Simulation summary

* tantalum digermanide (TaGe2) in Fddd, #70: PET-MAD-S 1.6 (machine-learned potential) cell volume V 382.7 Å³, number of atoms in the cell 24, volume per atom 15.95 Å³
* Pb3Se2Br2 in R-3m, #166: optB86b-vdW cell volume (hexagonal axes, 21 atoms) 666.1 Å³, volume per atom 31.72 Å³
* NaCo2AuO4 in P-3m1, #164: r2SCAN+U cell volume V 81.12 Å³, number of formula units Z 1, volume per atom 10.14 Å³
* Nb3Al2 in P4/mbm, #127: r2SCAN-L volume of the conventional unit cell (Z = 2) 170.7 Å³
* Sc2Zr3Co2 in P-1, #2: PBEsol unit cell volume 132.1 Å³, number of formula units Z 1
* TaNbO5 in P1, #1: PBE (remark: doubtful: the cell's symmetry or starting geometry may have kept it from a lower structure) unit cell volume (7 atoms) 98.18 Å³, volume per atom 14.03 Å³
* Sr2CdSnCl8 in P2/m, #10: r2SCAN+rVV10 unit cell volume 352.8 Å³, number of formula units Z 1, volume per atom 29.40 Å³
* AgCuZnSiTe4 in I-4, #82: r2SCAN conventional cell volume 450.6 Å³, number of atoms in the cell 16
* CdBe2O3 in C2/c: r2SCAN conventional cell volume (Z = 24) 1313 Å³, volume per atom 9.120 Å³
* Ba2UAu2S5 in C2/m, #12: PBEsol cell volume (20 atoms) 481.0 Å³
* Y7H2O7F5 in C2/m, #12: r2SCAN volume of the unit cell (84 atoms) 1093 Å³
* sodium gallate (NaGaO2) in Pna2_1, #33: r2SCAN unit-cell volume (16 atoms) 209.6 Å³
* Eu2CdBi2 in Cmc2_1, #36: r2SCAN+rVV10 unit cell volume 648.2 Å³, number of atoms in the cell 20
* Cs2BaCl2Br2 in I4/mmm: r2SCAN unit cell volume (Z = 2) 650.0 Å³
* NaBeAs in P-6m2: r2SCAN unit cell volume 57.06 Å³, number of formula units Z 1
* Y2ScNi2Bi5 in R-3m: r2SCAN+rVV10 unit cell volume (hexagonal axes, Z = 3) 768.9 Å³, volume per atom 25.63 Å³
* Cd2GeSe4 in P1, #1: MACE-MPA-0 (machine-learned potential) unit cell volume 410.2 Å³, number of atoms in the cell 14, volume per atom 29.30 Å³
* FeCoNi6 in P4/mmm: LDA volume of the unit cell (Z = 1) 81.11 Å³
* SiGe in P3m1, #156: PBEsol unit cell volume 342.8 Å³, number of atoms in the cell 16
* LaRhAgSn2 in P4/nmm, #129: r2SCAN unit-cell volume 231.8 Å³, number of formula units Z 2, volume per atom 23.18 Å³
* Ca2LaNbO6 in P21/c: r2SCAN unit cell volume (20 atoms) 279.5 Å³, volume per atom 13.98 Å³
* CaUZr22O24N16 in Pm: r2SCANh unit cell volume (Z = 1) 921.6 Å³
* V3W2 in Fmmm, #69: PBEsol unit cell volume (Z = 4) 278.8 Å³
* SmCdSn in Pnma, #62: r2SCAN cell volume V (Z = 4) 311.4 Å³
* VReS2Te2 in P-6m2, #187: PBE+D3(BJ) cell volume V 112.4 Å³, number of formula units Z 1, volume per atom 18.74 Å³
* TaNb3TiN5 in P3m1, #156: r2SCAN cell volume V 106.2 Å³, number of formula units Z 1
* InSc in P4/mmm: SCAN unit-cell volume (2 atoms) 44.06 Å³, volume per atom 22.03 Å³
* Cd15Ga16GeO16N16 in P1: HSE06 volume of the conventional unit cell (64 atoms) 857.6 Å³
* wurtzite aluminum nitride: PBE volume of the conventional unit cell (Z = 2) 42.67 Å³, volume per atom 10.67 Å³
* Bi4Se3S3 in Pmc2_1, #26: r2SCAN+rVV10 unit cell volume 532.8 Å³, number of formula units Z 2
* AgCuGeSe3 in Cc, #9: HSE06 conventional cell volume 571.2 Å³, number of formula units Z 4
* Sr3AsBi in Pmmn, #59: HSE06 cell volume 364.8 Å³, number of atoms in the cell 10